DFT results

K2AgAuS2 (P-6m2) | hybrid DFT (HSE06) | cell volume V (Z = 1): 151.7 Å³
ordered Cd₀.₇₅Zn₀.₂₅F₂ (Cmmm) | SevenNet-l3i5 (machine-learned potential) | unit-cell volume: 360.6 Å³ | number of atoms in the cell: 24
CaMgZn2Bi2N6 (P1) | PET-OMAD-S (machine-learned potential) | volume of the conventional unit cell (Z = 1): 178.0 Å³ | volume per atom: 14.83 Å³
Hg₂STe (R3m) | Stillinger-Weber (force field) | conventional cell volume (hexagonal axes): 348.2 Å³ | number of formula units Z: 3